DFT results

According to r2SCAN, La2Co2Ge2N (space group C2/m) has a conventional cell volume (Z = 2) of 254.4 Å³ and a volume per atom of 18.17 Å³.
At the r2SCAN-L level, YPt2B2C (space group I4/mmm) shows a volume of the unit cell (Z = 2) of 155.8 Å³.
At the r2SCAN level, YBO2Se (space group Cmc21) shows a volume of the unit cell of 388.4 Å³ and a number of formula units Z of 4.
At the r2SCAN+rVV10 level, Cu2Ta2Se5 (space group P-3m1) shows a volume of the conventional unit cell of 179.6 Å³ and a number of formula units Z of 1.
According to PET-OMat-S (machine-learned potential), fcc Fe (space group Fm-3m) (remark: not the ground state) has a volume of the conventional unit cell of 41.33 Å³ and a number of atoms in the cell of 4.
According to r2SCAN, Sc2NiGa (space group Fm-3m) has a unit-cell volume (Z = 4) of 275.7 Å³.
According to HSE06+D3, K7AsS2 (space group Cmcm) has a volume of the unit cell (40 atoms) of 1227 Å³ and a volume per atom of 30.68 Å³.
At the rVV10 level, SiGe3S8 (space group P1) shows a unit cell volume of 290.6 Å³ and a number of atoms in the cell of 12.
According to r2SCAN+rVV10, AuCAs (space group P2/m) has a volume of the conventional unit cell (Z = 24) of 1177 Å³ and a volume per atom of 16.35 Å³.
According to rMS-RPBEl, Al3BN2Sb2 (space group P3m1) has a volume of the unit cell of 130.4 Å³ and a number of atoms in the cell of 8.
At the r2SCAN level, A15 V3Ge shows a cell volume (8 atoms) of 106.3 Å³.
According to PBE+U, NaV2F6 (space group C2/m) has a unit cell volume (18 atoms) of 247.3 Å³.
At the r2SCAN level, Ti6MnAs2 (space group P-62m) shows a conventional cell volume of 142.3 Å³ and a number of atoms in the cell of 9.
At the LDA level, VMn7C2 (space group P4/mmm) (remark: doubtful) shows a volume of the unit cell of 101.3 Å³ and a number of atoms in the cell of 10.
At the HISS level, LaZn2 (space group P6/mmm) shows a cell volume of 70.11 Å³, a number of formula units Z of 1 and a volume per atom of 23.37 Å³.
At the r2SCAN level, ScMnC2 (space group P4/nmm) shows a volume of the conventional unit cell of 85.44 Å³, a number of atoms in the cell of 8 and a volume per atom of 10.68 Å³.
At the r2SCAN level, MgHg2TeO6 (space group C2/m) shows a unit cell volume of 238.8 Å³ and a number of atoms in the cell of 20.
At the PBE level, Ru2CoCuAl2 (space group P2/m) shows a cell volume V of 77.40 Å³, a number of atoms in the cell of 6 and a volume per atom of 12.90 Å³.
At the r2SCAN level, NaCuFe2S4 (space group Cm) shows a unit cell volume (Z = 2) of 350.4 Å³.
At the PET-MAD-S 1.6 (machine-learned potential) level, β-Ge3N4 (space group P63/m) shows a unit cell volume of 172.3 Å³, a number of atoms in the cell of 14 and a volume per atom of 12.31 Å³.
At the SevenNet-0 (machine-learned potential) level, VNbO4 (space group I-4m2) shows a volume of the unit cell of 155.5 Å³ and a number of formula units Z of 2.
At the r2SCAN level, Cs2O (space group Fm-3m) shows a unit cell volume of 374.6 Å³ and a number of formula units Z of 4.
According to r2SCAN+D3(BJ), RbTaSBr4 (space group C2) has a volume of the unit cell of 433.4 Å³ and a number of atoms in the cell of 14.
At the SG4 level, LiRuGa2 (space group Fm-3m) shows a unit cell volume of 214.0 Å³ and a number of atoms in the cell of 16.